DFT results

Task: estimate the DFT-HSE06 result for the (102) surface of Ba2YFe3O8 in P4/mmm (ending in half a plane of FeO over Ba, from the bulk band edges).
Answer: surface electron affinity 2.6 eV

Task: estimate the r2SCAN+rVV10 with HSE06 band edges result for the orthorhombic CaSO4(010)/m-LaVO4(001) interface.
Answer: valence band offset (CaSO4 relative to LaVO4) -0.397 eV and conduction band offset (CaSO4 relative to LaVO4) 2.70 eV